Computed values

Mn3S2Se (P63mc, No. 186) was studied in DFT-r2SCAN (remark: another spin order may be lower), where its total magnetic moment equals 15.0 μB/formula unit.
Within rev-vdW-DF2, Na2Zn3PdCl12 (P-31m) is found to have a total magnetic moment of 0.00 μB/formula unit.
K3BiPu3S8 (R-3m) was studied in r²SCAN+rVV10, where its total magnetic moment equals 14.00 μB/formula unit.
Within r²SCAN+rVV10, La2SnO4 (P31, No. 144) is found to have a total magnetic moment of 0.00 μB/formula unit.
Within r²SCAN+rVV10, Pr3TiBi5 (P63/mcm, No. 193) (remark: 4f moments left out) is found to have a total magnetic moment of 0.00 μB/formula unit.
Within DFT-r2SCAN, Mn4VN5 (I4/mmm, No. 139) is found to have a total magnetic moment of 0.00 μB/formula unit.
LaY2Ni (Cmcm, No. 63) was studied in DFT-r2SCAN, where its total magnetic moment equals 0.98 μB/formula unit.
Within DFT-r2SCAN, Sr2Mg7 (R-3m) is found to have a total magnetic moment of 0.00 μB/formula unit.
TaNb2VO8 (C222, No. 21) was studied in DFT-PBE (remark: another spin order may be lower), where its total magnetic moment equals 2.20 μB/formula unit.
Within DFT-r2SCAN, YHf3N3 (Pnnm, No. 58) is found to have a total magnetic moment of 0.00 μB/formula unit.
Within BEEF-vdW, MnCoPtNi6 (Cm, No. 8) (remark: another spin order may be lower) is found to have a total magnetic moment of 9.13 μB/formula unit.
Within DFT-PBE, NaAuI4 (F222) is found to have a total magnetic moment of 0.00 μB/formula unit.
Within vdW-DF-C09, CoTi3 (P4/mmm, No. 123) (remark: doubtful: the smearing may have much effect on the result) is found to have a total magnetic moment of 0.00 μB/formula unit.
KNaFeO(PO4) (Ama2, No. 40) was studied in DFT-r2SCAN, where its total magnetic moment equals 0.00 μB/formula unit.
TaZrCrRu (P4mm) was studied in WC, where its total magnetic moment equals 0.47 μB/formula unit.
Within DFT-PBEsol, Na2LiFeH6 (Fm-3m, No. 225) (remark: another spin order may be lower) is found to have a total magnetic moment of 1.0 μB/formula unit.
nickel(II) oxide (Fm-3m, No. 225) was studied in r²SCANh (remark: in its own antiferromagnetic order), where its total magnetic moment equals 0.00 μB/formula unit.
Within DFT-r2SCAN, Hf5CN4 (I4/m, No. 87) is found to have a total magnetic moment of 0.00 μB/formula unit.
Within DFT-HSE06, ZnTiNb2O8 (P2) is found to have a total magnetic moment of 0.00 μB/formula unit.
La2CoMoO6 (P21/c, No. 14) was studied in r²SCAN+U, where its total magnetic moment equals 0.00 μB/formula unit.
Within r²SCAN+U, RbCr(CO3)2 (R-3, No. 148) is found to have a total magnetic moment of 3.0 μB/formula unit.
tetragonal diiron boride (I4/mcm, No. 140) was studied in MS-PBEl, where its total magnetic moment equals 4.36 μB/formula unit.
Within DFT-r2SCAN, Cu10In7 (C2/m, No. 12) is found to have a total magnetic moment of 0.00 μB/formula unit.
Within DFT-r2SCAN, CaMnBi2 (P4/nmm) is found to have a total magnetic moment of 0.00 μB/formula unit.